## trinickel silicide (Ni3Si) in Pm-3m
DFT-r2SCAN results
unit-cell volume: 41.58 Å³
number of formula units Z: 1

## wurtzite gallium arsenide
DFT-PBEsol results
cell volume (Z = 2): 90.76 Å³

## BaHfNaO6Ta in F-43m
DFT-HSE06 results
unit-cell volume: 538.4 Å³
number of atoms in the cell: 40

## N3Ta2V4 in C2/m
DFT-r2SCAN results
unit cell volume (Z = 2): 204.9 Å³